First-principles data

Task: estimate the r²SCAN result for ZrHf<sub>3</sub>Si<sub>4</sub> [No. 7].
Answer: unit cell volume 273.2 Å³, number of formula units Z 2 and volume per atom 17.07 Å³